Computed values

rhombohedral Fe3RhF12 (R-3c, No. 167) was studied in r2SCAN+U, where its magnetic moment equals 0.00 μB/formula unit. W3Fe5 (P4/mmm) was studied in HSE06 (remark: another spin order may be lower), where its magnetic moment equals 11.16 μB/formula unit. Within r2SCAN+rVV10, CsAgUS3 (Cmcm) is found to have a magnetic moment of 2.00 μB/formula unit. Within PBE, orthorhombic La11Fe4In9 (Cmmm, No. 65) (remark: another spin order may be lower) is found to have a magnetic moment of 5.78 μB/formula unit. CuAu-I-type PtMn was studied in WC, where its magnetic moment equals 0.00 μB/formula unit. Within PBEsol, VPd3Ni2Si3 (Amm2) (remark: another spin order may be lower) is found to have a magnetic moment of 1.17 μB/formula unit. tetragonal CaSiB3 (P4/mbm, No. 127) was studied in r2SCAN, where its magnetic moment equals 0.00 μB/formula unit. orthorhombic YCu2 (Imma, No. 74) was studied in PBEsol, where its magnetic moment equals 0.00 μB/formula unit.